First-principles data

r²SCAN with HSE06 band edges gives the vacancy in carbon (C) (Fd-3m) (growth conditions giving the lowest defect formation energy) a formation energy at the VBM for charge state +2 of 4.91 eV, a formation energy at the VBM for charge state +1 of 5.32 eV, a formation energy at the VBM for charge state 0 of 6.49 eV, a formation energy at the VBM for charge state -1 of 8.58 eV, a formation energy at the VBM for charge state -2 of 13.42 eV and a formation energy at the VBM for charge state -3 of 19.19 eV.

DFT-r2SCAN gives AlSi/a-ZrO2 (remark: a learned potential made the glass) a Φm,vac (separated metal slab) of 4.207 eV and a work of separation W_sep without relaxation of 2.435 J m-2.